[r2SCAN] SrCu4Ga2 (I4/mcm): states at the Fermi level per eV per atom of its element (Sr 4d) = 0.49, states at the Fermi level per eV per atom of its element (Cu 3d) = 0.13, states at the Fermi level per eV per atom of its element (Ga 4s) = 0.047, states at the Fermi level per eV per atom of its element (Ga 4p) = 0.63
[r2SCAN] hexagonal Zr₅PdBi₃ (P6₃/mcm): absorption of a small sphere in water (400 to 700 nm) = 14 μm²/μm³, absorption of a small sphere in water (700 to 1350 nm) = 5.3 μm²/μm³
[r2SCAN] Zn₀.₆₂₂Sn₀.₃₇₈S (F4̄3m), random mixed crystal (remark: The cell didn't keep the structure that is given, since its atoms moved up to 2.1 Å from their sites, the atoms of one kind of site moved 0.29 Å together and it was strained by 4%, so its values are those of a distorted form): formation energy = -0.7 eV per atom
[r²SCAN+rVV10] TiSi₂ (010) [Cmcm] on rhombohedral Tl₂O (0001): shortest distance across = 2.78 Å, interface dipole = -0.258 eV
[r2SCAN] rhombohedral Ti₆MnFe₁₄Si₇ (R3̄): largest atomic moment = 3.07 μB, size of the spin polarisation at Fermi level = 93 %, lead of parallel spins over the best other order = 45 meV per magnetic atom
[r2SCAN] tetragonal Rb₂TaSCl₅ (I4mm) (remark: doubtful): hole mass (harmonic mean over directions) = 1.712 m_e
[r²SCAN+U] rhombohedral V₃MoO₆ (R3): bulk over shear modulus = 3.47, longitudinal sound speed = 7.44 km/s, transverse sound speed = 3.40 km/s, mean sound speed = 3.83 km/s, Debye temperature = 519 K, minimum lattice thermal conductivity = 1.6 W/(m K)
[HSE06] orthorhombic ordered InAs₀.₇₅P₀.₂₅ (Pmm2), Sn_In, 1a site at (0, 0, 0): transition level above valence band (+1/0) = 0.64 eV, transition level below conduction band (+1/0) = 0.00 eV
[PBEsol] HfNb2N (P4/nmm), (100) surface, 9.7 Å film: work function = 3.6 eV
[r2SCAN] Ti3Rh4In (Pmma): states at the Fermi level = 0.82 per eV per atom
[r²SCAN+U+rVV10] MoOSeCl7 (P-1): volume = 25 Å³ per atom
[MACE-MPA-0+D3(BJ) (machine-learned potential)] Zr3TiS8 (R-3m), sheet, 3 layers: cleavage energy = 0.4 J/m²
[SG4] CoCu3In6 (P3m1), neutral Cu interstitial, 30-atom cell: density of states within about 0.4 eV of the Fermi level = 0.336 states/eV per atom
[r²SCAN+rVV10] trigonal CsKZrCl₆ (P3̄1c): band centre from the valence band top (filled shells, Cl 3p) = -1.04 eV
[r2SCAN] tetragonal SrMn₂Ge₂ (I4/mmm): states at the Fermi level per eV per atom of its element (Sr 4d) = 0.11, states at the Fermi level per eV per atom of its element (Mn 3d) = 0.23, states at the Fermi level per eV per atom of its element (Ge 4s) = 0.011, states at the Fermi level per eV per atom of its element (Ge 4p) = 0.11
[r2SCAN] CrFe4 (Fmmm): formation energy = 0.1 eV per atom
[r²SCAN+U] rhombohedral MgVO₂ (R3̄m), T/K = 600: frequency below which heat is carried (50%) = 153 cm-1, frequency below which heat is carried (90%) = 369 cm-1
[r²SCAN+U] Sr2MnO3Cl (P4/nmm): states at the Fermi level per eV per atom of its element (Sr 4d) = 0.007, states at the Fermi level per eV per atom of its element (Mn 3d) = 0.32, states at the Fermi level per eV per atom of its element (O 2p) = 0.16, states at the Fermi level per eV per atom of its element (Cl 3p) = 0.008
[r²SCAN+U] triclinic MgMn₅Ti(PO₄)₆ (P1): electron density of states mass = 3.1 m_e, effective density of conduction states at 300 K = 1.4e+20 per cm³, distance to the next conduction band of its spin = 0.64 eV, distance to the conduction bottom of the other spin = 1.72 eV, hole mass = 30 m_e, hole density of states mass = 12 m_e
[r²SCAN+rVV10] tetragonal GdSnTe (P4/nmm): free path beyond which half of the heat is carried at 300 K by the Boltzmann equation in r2SCAN = 17.4 nm, share of the heat-carrying phonons' scattering that is by four-phonon collisions at 300 K by the Boltzmann equation in r2SCAN = 17.0 %
[r²SCAN+SOC] Bi12SiO20 (I23), electrons: Seebeck coefficient at 300 K (doping 1e+18 per cm³) = -540 μV/K, Seebeck coefficient at 300 K (doping 1e+19 per cm³) = -343 μV/K, Seebeck coefficient at 300 K (doping 1e+20 per cm³) = -159 μV/K, Seebeck coefficient at 300 K (doping 1e+21 per cm³) = -43 μV/K
[r²SCAN+rVV10] amorphous S₂₉Sb₄₁Te₃₀ (remark: a learned potential made the glass): density = 5.129 g/cm³, Young's modulus = 20.308 GPa, mean coordination = 2.553, mean bond length = 2.708 Å, formation energy = -0.102 eV/atom
[r2SCAN] Sc3Mg3Pd2Au (P-62m): plasma frequency = 3.37 eV, rms Fermi velocity = 3.28 ×10⁵ m/s, resistivity times mean free path = 16.6 ×10⁻¹⁶ Ω m², lowest plasma frequency = 2.49 eV, highest plasma frequency = 4.66 eV, resistivity times mean free path along best axis = 8.80 ×10⁻¹⁶ Ω m²
[r2SCAN] FeB-type HfSi (Pnma), (001) surface, ending in HfSi over HfSi: tensile surface stress averaged over directions = 0.9 N/m